PBEsol predicts that Mg7Si4O14(OH)2 in C2, No. 5 has an a of 10.222 Å, a unit-cell edge length b of 11.621 Å, a c-axis length of 5.677 Å and an angle between the a and c axes of 126.56 °.

HSE06 gives ScBiFe2O6 in Amm2, No. 38 (remark: not the ground state) an a of 6.686 Å, a unit-cell edge length b of 5.930 Å and a c-axis length of 8.318 Å.

r²SCAN predicts that beta-Nb2N in P-31m has an a of 5.299 Å, a c-axis length of 4.984 Å, a ρ_calc of 8.213 g/cm^3, a mean distance to the closest neighbouring atom of 2.160 Å and an average distance from Nb to its 3 nearest neighbors of 2.163 Å. As measured, it has a = 5.267, c = 4.988 Å (β). As measured, Nb2N (phase not stated) has a density of 8.08 g/cm³.